DFT results

When the (11-20) surface of ZnAlAsS in R3m (7.8 Å film) is calculated with hybrid DFT (HSE06), the CBM depth below vacuum is 3.4 eV.